DFT results

Calculations on MnIr3Pd [Imm2] with GGA-PBEsol (remark: not the ground state) yield a unit cell volume (Z = 2) of 135.7 Å³. Calculations on Ta3AlC2 MAX phase with PET-OMAD-S (machine-learned potential) yield a unit cell volume (12 atoms) of 156.8 Å³ and a volume per atom of 13.07 Å³. With PET-OMAD-S (machine-learned potential), we obtain for ZrTi2N3 [I4/mmm] a unit cell volume of 123.0 Å³ and a number of formula units Z of 2. Calculations on wurtzite boron arsenide with GFN1-xTB (tight binding) yield a unit cell volume (Z = 2) of 52.26 Å³ and a volume per atom of 13.07 Å³. With SG4, we obtain for HfRh2Ga [Immm] a unit cell volume (8 atoms) of 120.2 Å³. With r2SCAN+rVV10, we obtain for LiZnPSe4 [I-4] a unit cell volume (14 atoms) of 340.1 Å³. With r2SCAN meta-GGA, we obtain for Mg2Pd8Sb [Immm] a unit cell volume (22 atoms) of 357.7 Å³ and a volume per atom of 16.26 Å³. With DFT-LDA, we obtain for In4Sb3As [Cm] a unit cell volume of 514.5 Å³ and a number of formula units Z of 2. Calculations on Ta6Ag3Au [Amm2] with GGA-PBEsol yield a unit cell volume (Z = 2) of 343.3 Å³. Calculations on WSSe [Cm] with SevenNet-l3i5+D3(BJ) (machine-learned potential) yield a unit cell volume of 446.2 Å³ and a number of atoms in the cell of 24. With GGA-PBEsol, we obtain for In2AlGaP3As [Cm] a unit cell volume of 372.2 Å³ and a number of formula units Z of 2. Calculations on HfTi2Cr [Immm] with r2SCAN meta-GGA yield a unit cell volume of 134.9 Å³, a number of formula units Z of 2 and a volume per atom of 16.86 Å³.